Computed values

ScPd4Al3 in R-3m | r2SCAN | conventional cell volume (hexagonal axes) 362.6 Å³ | number of atoms in the cell 24
tetragonal In5CuDy in P4/mmm, tetragonal | LDA | conventional cell volume (7 atoms) 150.9 Å³
cubic Sn2Sr in Fd-3m, cubic | r2SCAN | conventional cell volume (Z = 8) 727.7 Å³
β-gallium(II) sulfide in P6_3/mmc, hexagonal | LDA | conventional cell volume 163.7 Å³ | number of formula units Z 4
rhombohedral InLi2AsI6 in R-3, rhombohedral | MACE-MPA-0 (machine-learned potential) | conventional cell volume (hexagonal axes) 1153 Å³ | number of atoms in the cell 30 | volume per atom 38.44 Å³
orthorhombic AlB3N4 in Imm2, orthorhombic | rev-vdW-DF2 | conventional cell volume (Z = 4) 323.6 Å³
delafossite AgCoO2 in R-3m | RPBE | conventional cell volume (hexagonal axes, 12 atoms) 136.2 Å³
ThPtAu in P-6m2 | PBE | conventional cell volume 67.59 Å³ | number of atoms in the cell 3
monoclinic AgYS2 in C2/m, monoclinic | r2SCAN | conventional cell volume (16 atoms) 374.7 Å³
PtS2 in P-3m1 | vdW-DF-cx | conventional cell volume (Z = 1) 52.68 Å³
MgTiZnPt in F-43m | r2SCAN | conventional cell volume 248.1 Å³ | number of atoms in the cell 16 | volume per atom 15.51 Å³
trigonal Nb2Na2Se3Te in P3m1, trigonal | MACE-MPA-0 (machine-learned potential) | conventional cell volume 174.4 Å³ | number of atoms in the cell 8
rhombohedral BaNb2O11P2 in R32, rhombohedral | r2SCAN | conventional cell volume (hexagonal axes, Z = 3) 662.9 Å³
monoclinic zirconia in P2_1/c, monoclinic | PBEsol | conventional cell volume 139.5 Å³ | number of formula units Z 4
rhombohedral AuPd2V in R-3m, rhombohedral | r2SCAN | conventional cell volume (hexagonal axes, Z = 3) 181.8 Å³
orthorhombic Na2ClO4F in Pnma, orthorhombic | r2SCAN | conventional cell volume (Z = 4) 457.3 Å³ | volume per atom 14.29 Å³
trigonal Zn2SeCl2 in P-3m1, trigonal | rVV10 | conventional cell volume 105.7 Å³ | number of formula units Z 1
hexagonal ZnSnO2 in P-6m2, hexagonal | r2SCAN | conventional cell volume (Z = 1) 60.72 Å³
triclinic V3LiO6 in P-1, triclinic | r2SCAN | conventional cell volume (Z = 2) 186.0 Å³
tellurium-I | LDA | conventional cell volume (3 atoms) 93.16 Å³ | volume per atom 31.05 Å³
ZnSeO4 in Cmcm | PET-OMat-S (machine-learned potential) | conventional cell volume (Z = 4) 310.3 Å³
monoclinic Mn2O3 (manganese(III) oxide) in P2_1/c, monoclinic | r2SCAN | conventional cell volume (20 atoms) 212.2 Å³
hexagonal Ir3Ni2La in P6/mmm, hexagonal | r2SCAN | conventional cell volume 97.20 Å³ | number of formula units Z 1
monoclinic SnHfW2S8 in C2/m, monoclinic | PET-OMAD-S (machine-learned potential) | conventional cell volume (Z = 2) 497.8 Å³
hexagonal TaHf3N4 in P-6m2, hexagonal | HSE12s | conventional cell volume (8 atoms) 89.75 Å³
niggliite (SnPt) | LDA | conventional cell volume 78.84 Å³ | number of formula units Z 2 | volume per atom 19.71 Å³
tetragonal SnPbMg2Ba in P4/nmm, tetragonal | r²SCAN+rVV10 | conventional cell volume 299.0 Å³ | number of atoms in the cell 10
orthorhombic Al3Rh2Pt in Cmmm, orthorhombic | PET-OMAD-S (machine-learned potential) | conventional cell volume (12 atoms) 162.1 Å³ | volume per atom 13.51 Å³
orthorhombic B4AlP3As2 in Imm2, orthorhombic | PBEsol | conventional cell volume 279.5 Å³ | number of atoms in the cell 20 | volume per atom 13.98 Å³
rhombohedral Co3W in R-3m, rhombohedral | SevenNet-l3i5 (machine-learned potential) | conventional cell volume (hexagonal axes) 417.6 Å³ | number of formula units Z 9
tetragonal AlPt2YP in P4/nmm, tetragonal | SevenNet-0 (machine-learned potential) | conventional cell volume (10 atoms) 185.8 Å³
CsLuMnSe3 in Cmcm | r²SCAN+rVV10 | conventional cell volume 701.5 Å³ | number of formula units Z 4 | volume per atom 29.23 Å³